Simulation summary

MnMgLi2F6 in R3 / PBE / net magnetic moment μ 0.00 μB per atom
Nb3Al2Li3O12 in R-3 / r2SCAN / net magnetic moment μ 0.00 μB per atom
Rb6Pd2Pt in P-3m1 / PBE / net magnetic moment μ 0.00 μB per atom
CuYCl in P-3m1 / optB86b-vdW / net magnetic moment μ 0.00 μB per atom
CaTm4C2O3 in R-3m / r2SCAN (remark: 4f moments left out) / net magnetic moment μ 0.00 μB per atom
ZrBa2TeO6 in R-3 / r2SCAN / net magnetic moment μ 0.00 μB per atom
elpasolite InNaRb2F6 / PBE0 / net magnetic moment μ 0.00 μB per atom
YSeBr in Pmmn / r2SCAN+rVV10 / net magnetic moment μ 0.00 μB per atom
Na2Mn2SbAs in P4mm / r2SCAN / net magnetic moment μ 0.00 μB per atom
Pt5Mn4 in I4/mmm / PBE / net magnetic moment μ 0.00 μB per atom
Ga3AsP2 in I-4m2 / r2SCAN / net magnetic moment μ 0.00 μB per atom
chalcopyrite copper aluminum diselenide in I-42d / HSE06 / net magnetic moment μ 0.00 μB per atom
TlAu3Ge in P4mm / r2SCAN / net magnetic moment μ 0.00 μB per atom
CuCsO in Cmcm / HSE06 / net magnetic moment μ 0.00 μB per atom
Cr2O3F in Cc / r2SCAN+U / net magnetic moment μ 0.83 μB per atom
VHgLiO4 in Ima2 / r2SCAN / net magnetic moment μ 0.00 μB per atom
AgLiTe in P6_3mc / r2SCAN+rVV10 / net magnetic moment μ 0.00 μB per atom
NaNO3 in Cmcm / r2SCAN / net magnetic moment μ 0.00 μB per atom
Li2SrCaBi2 in P-3m1 / r2SCAN / net magnetic moment μ 0.00 μB per atom
cubic gallium phosphide / PBE / net magnetic moment μ 0.00 μB per atom
Al3BO6 in P2_1 / HSE06 / net magnetic moment μ 0.00 μB per atom
CrSrP in P4/nmm / r2SCAN+rVV10 / net magnetic moment μ 0.00 μB per atom
ordered Rb0.5Li0.5MnP in P-3m1 / r2SCAN+rVV10 / net magnetic moment μ 0.00 μB per atom
Ca3BN3 in P4/mmm / PBE / net magnetic moment μ 0.00 μB per atom
Pd2YLi2As2 in R-3m / r2SCAN / net magnetic moment μ 0.00 μB per atom
Na2Si4O9 in P-1 / r2SCAN+rVV10 / net magnetic moment μ 0.00 μB per atom
ruthenium tetraphosphide in P4_12_12 / r2SCAN+rVV10 / net magnetic moment μ 0.00 μB per atom
Sm2Li2CS2 in R-3m / PBE (remark: 4f moments left out) / net magnetic moment μ 0.00 μB per atom
Pt6Lu2B in Fm-3m / r2SCAN / net magnetic moment μ 0.00 μB per atom
ditantalum hydride in P-3m1 / r2SCAN / net magnetic moment μ 0.00 μB per atom
Nb7Hf2B2C9 in Cmmm / r2SCAN / net magnetic moment μ 0.00 μB per atom
HgTeO4 in P2/c / r2SCAN+rVV10 / net magnetic moment μ 0.00 μB per atom